Simulation summary

Compound & Space group & Case & Functional & Mean isomer shift against EuF3 [mm/s] \\
\hline
Eu$_4$OI$_6$ & P6$_3$mc, #186 & Mössbauer signal from 151Eu nuclei & r²SCAN+rVV10 & -13.6 \\